Simulation summary

formula & symmetry & system & functional & remark & result \\
\hline
BaTiPdAs2 & I-4m2 & - & r²SCAN + spin-orbit coupling & - & spin splitting ΔE$_{VB}$ 0.00 meV; k-linear spin-splitting coefficient of the valence band 0.09 eV Å; magnitude of the conduction-band spin splitting 21 meV \\
hexagonal PRhTi & #189 & - & r2SCAN meta-GGA & - & minimum rhodium–phosphorus bond distance d$_{min}$ 2.35 Å; minimum titanium–phosphorus bond distance d$_{min}$ 2.56 Å \\
rhombohedral AlFe$_{4}$Si$_{2}$V & #166 & temperature: 600 K & r2SCAN meta-GGA & - & a-axis lattice thermal conductivity of a single 100 nm grain 20 W/mK; intragrain lattice thermal conductivity along b for a grain size of 100 nm 20 W/mK; intragrain lattice thermal conductivity along c for a grain size of 100 nm 18 W/mK \\
anti-CdCl2-type Cs$_{2}$O & - & Cu interstitial (Cu$_{\mathrm{i}}$), under the most favorable growth conditions for the defect & r²SCAN+rVV10 with HSE06 band edges & - & E$_{form}$ at the VBM (q = +1) 0.02 eV; E$_{form}$ at the VBM (q = 0) 2.23 eV; E$_{form}$ at the VBM (q = -1) 4.53 eV \\
tetragonal TiH$_{2}$(101)/rhombohedral CdCl$_{2}$(0001) Schottky contact & - & - & r²SCAN+rVV10 with HSE06 band edges & this method failed a lab check: a barrier's change between two metals on one substrate & Schottky barrier Φ$_{n}$ 0.179 eV; Schottky barrier Φ$_{p}$ 4.68 eV \\
BaPdIO6 & C2 & - & r2SCAN meta-GGA & - & mean-field critical temperature 21 K; Θ$_{CW}$ -18 K \\
tetragonal NSrTi$_{3}$ & #123 & - & r2SCAN meta-GGA & - & cell volume per atom 17.6 Å³/atom \\
L21 Co$_{2}$HfSn & - & neutral Co vacancy defect (Vac$_{\mathrm{Co}}$), Co-rich chemical potentials & r2SCAN meta-GGA & - & unrelaxed formation energy E$_{f}$ 0.98 eV; net moment change -2.9 μB \\
Hf2InN & R-3m & - & SCAN & - & calculated electronic band gap 0.00 eV \\
monoclinic Pt$_{3}$S$_{4}$Te$_{2}$(1 1 0) surface & #12 & 11.3 Å thick film & r2SCAN meta-GGA & doubtful: it includes the strain energy of another functional's geometry & specific surface energy 1.07 J m-2 \\
trigonal Bi$_{2}$CdO$_{6}$ & #150 & - & r2SCAN meta-GGA & - & number of electrons in occupied 2p states per O atom 5.0; occupied O 2p band centre relative to the VBM -1.80 eV \\
Cs6AuH3F2 & C2/m & - & r²SCAN+rVV10 shifted to the HSE06 gap & - & direct optical absorption onset E$_{onset}$ at 1 μm⁻¹ 2.87 eV; calculated blueshift of the absorption onset from the bandgap 0.01 eV; direct optical absorption onset E$_{onset}$ at 10 μm⁻¹ 3.60 eV; optical absorption coefficient for vertical transitions at a wavelength of 589 nm 0.00 per μm; limiting efficiency of a 0.5-micrometre-thick solar cell based on the direct absorption spectrum 6.0 % \\
LaY3Pd12 & P4/mmm & - & r2SCAN meta-GGA & - & unscreened plasma frequency 4.23 eV; root mean square (RMS) electron velocity on the Fermi surface 6.79 ×10⁵ m/s; product of electrical resistivity ρ and carrier mean free path λ 19.2 ×10⁻¹⁶ Ω m²; lowest free-carrier plasma energy 4.17 eV; maximum plasma frequency 4.26 eV; ρλ product along the best axis 18.1 ×10⁻¹⁶ Ω m² \\
hexagonal BeS & #186 & temperature: 600 K & r2SCAN meta-GGA & - & median mean free path Λ of thermal energy carriers 66 nm; median speed of heat-carrying phonons 4.6 km s⁻¹; median heat-carrier lifetime 15 ps \\
ScAsS & P4/nmm & neutral S vacancy, 48-atom cell & PBE0 & doubtful: the moment doesn't fit the electron count, so bands are partly filled on this k-mesh & total spin moment per cell 0.750 μB; highest spin moment of any atom 0.075 μB \\
triclinic Pt$_{7}$Rh$_{4}$Ta & #2 & - & r2SCAN meta-GGA & - & heat of formation -0.28 eV/atom \\
trigonal C$_{2}$SiZr & #156 & - & DFT (PBEsol) & - & B$_{0}$ 165 GPa \\
monoclinic Bi$_{2}$La$_{6}$SeTe$_{3}$ & #12 & - & r²SCAN+rVV10 & - & average Bader volume of La 24.8 Å3; average Bader volume of Bi 44.9 Å3; average Bader volume of Te 43.4 Å3; average Bader volume of Se 35.0 Å3 \\
CuBe2GaSe4 & I-42m & - & r2SCAN meta-GGA & - & minimum beryllium–selenium bond distance d$_{min}$ 2.26 Å; minimum copper–selenium bond distance d$_{min}$ 2.38 Å; minimum gallium–selenium bond distance d$_{min}$ 2.41 Å \\
triclinic O$_{40}$S$_{8}$Ti$_{7}$V & #1 & - & HSEsol & - & cell volume per atom 13.1 Å³/atom \\
trigonal Cl$_{6}$DyRbSr & #163 & - & r²SCAN+rVV10 shifted to the HSE06 gap & - & n(0) 1.61; electronic part of the relative permittivity (ε$_{el}$) 2.60; refractive index at 589 nm 1.63; static electronic birefringence 0.016; birefringence Δn at 589 nm 0.017; Abbe's number 45 \\
monoclinic BiMoTi$_{4}$ & #12 & - & r2SCAN meta-GGA & - & principal EFG component V$_{zz}$ at the Mo site 18.2 ×10²¹ V/m²; asymmetry parameter η of the Mo EFG tensor 0.11; Mo NQCC (absolute value) 9.70 MHz; highest nuclear quadrupole resonance frequency of molybdenum 2.90 MHz; principal EFG component V$_{zz}$ at the Bi site 17.8 ×10²¹ V/m²; asymmetry parameter η of the Bi EFG tensor 0.54 \\
orthorhombic AgSTl & #62 & CB electrons & HSE06 + spin-orbit coupling & - & maximum PF/τ at 600 K 25 ×10¹⁰ W/(m K² s); maximum PF/τ at 900 K 43 ×10¹⁰ W/(m K² s) \\
rhombohedral Cd$_{4}$SSe$_{3}$ & #166 & - & DFT (PBEsol) & - & lowest optical-branch frequency at the BZ center (negative for an imaginary mode) -52.81 1/cm \\
rhombohedral HfNi$_{8}$Sc$_{3}$ & #160 & - & r2SCAN meta-GGA & - & small-sphere absorption in water over the 400–700 nm range 16 μm²/μm³; small-sphere absorption in water over the 700–1350 nm range 3.0 μm²/μm³ \\
La4SbAs2Se & P2/m & - & r²SCAN+rVV10 & - & principal EFG component V$_{zz}$ at the Sb site 1.26 ×10²¹ V/m²; asymmetry parameter η of the Sb EFG tensor 0.59; Sb NQCC (absolute value) 16.5 MHz; highest nuclear quadrupole resonance frequency of antimony 4.68 MHz; principal EFG component V$_{zz}$ at the Se site -1.63 ×10²¹ V/m²; asymmetry parameter η of the Se EFG tensor 0.15 \\
Na3SnSi3O9F & C2/m & at 600 K & r2SCAN meta-GGA & - & lattice component of thermal conductivity (κ$_{l}$) 1.7 W/mK; phonon thermal conductivity of the isotopically pure crystal 1.7 W/mK; lattice thermal conductivity at a grain size of 100 nm 1.6 W/mK; lattice thermal diffusivity α$_{L}$ 0.62 mm²/s; isochoric heat capacity per unit volume 2.79 MJ/(m³ K); anharmonic linewidth/frequency (heat-capacity-weighted, %) 6.5 \\
TiFeNiIr & Pmmm & - & r2SCAN meta-GGA & - & G-modulus 94.1 GPa; Young's modulus E 246 GPa; Poisson ratio 0.31; density 11.4 g/cm³; bulk modulus of elasticity 210 GPa; universal anisotropy 0.73 \\
monoclinic Ba$_{2}$S$_{2}$SiTe$_{2}$ & #11 & temperature: 300 K & r²SCAN+rVV10 & - & phonon frequency at which cumulative κ$_{lat}$ reaches 50% of the total 31 1/cm; phonon frequency at which cumulative κ$_{lat}$ reaches 90% of the total 71 1/cm \\
monoclinic Cu$_{4}$HgSe$_{6}$Sn$_{2}$Te$_{2}$Zn & #8 & uniaxial strain ∥ [010]: -3% & r2SCAN meta-GGA & - & cell volume per atom 25.0 Å³/atom \\
TlPd2O3 & R-3m & - & r2SCAN meta-GGA & - & density 8.16 g/cm³; atomisation energy per atom 3.72 eV/atom \\
orthorhombic BaGeIn$_{2}$Zn & #44 & - & r2SCAN meta-GGA & - & mean interband ε″ (800–2500 nm) 26 \\